Computed values

compound  symmetry  functional  result
KLaP2S6  P21  r2SCAN meta-GGA  total magnetic moment per formula unit 0.00 μB
Sn₄SbSe₇  #8  DFT (PBEsol)  magnetic moment per formula unit 0.00 μB